First-principles data

According to the Bethe-Salpeter equation (on r2SCAN's bands), tetragonal H₂Xe (xenon dihydride) [I4/mmm] has a lowest singlet exciton binding energy from the Bethe–Salpeter equation of 2.569 eV, an oscillator strength of the first bright exciton along its strongest polarization direction of 18.1 per nm³, a total oscillator strength f_tot of the first bright exciton of 6.04 per nm³, an energy of the first non-dark singlet exciton relative to the lowest singlet of 0.000 meV and an E(first bright exciton) − E(S1) of 0.000 meV.

At the the Bethe-Salpeter equation (on r2SCAN's bands) level, tetragonal GaNaK₂H₂F₄ [I4/mmm] shows a lowest singlet exciton binding energy from the Bethe–Salpeter equation of 1.532 eV, an E(first bright exciton) − E(S1) of 225 meV, an energy of the first non-dark singlet exciton relative to the lowest singlet of 225 meV, a total oscillator strength f_tot of the first bright exciton of 4.57 per nm³, an oscillator strength of the first bright exciton along its strongest polarization direction of 13.7 per nm³ and an exciton singlet–triplet splitting of 1103.4 meV.

According to the Bethe-Salpeter equation (on r2SCAN's bands), Sr9Y2O12 [P-3m1] (gap: G0W0) has a lowest singlet exciton binding energy from the Bethe–Salpeter equation of 0.554 eV, an E(first bright exciton) − E(S1) of 5 meV, an energy of the first non-dark singlet exciton relative to the lowest singlet of 5 meV, a total oscillator strength f_tot of the first bright exciton of 1.00 per nm³, an oscillator strength of the first bright exciton along its strongest polarization direction of 1.5 per nm³ and an exciton singlet–triplet splitting of 41.0 meV.

According to the Bethe-Salpeter equation (on r2SCAN's bands), rhombohedral Cs₄MgCl₆ (cesium magnesium chloride) [R3̄c] has a lowest singlet exciton binding energy from the Bethe–Salpeter equation of 0.938 eV, an exciton singlet–triplet splitting of 92.2 meV, an oscillator strength of the first bright exciton along its strongest polarization direction of 4.4 per nm³, a total oscillator strength f_tot of the first bright exciton of 1.48 per nm³, an energy of the first non-dark singlet exciton relative to the lowest singlet of 42 meV and an E(first bright exciton) − E(S1) of 42 meV.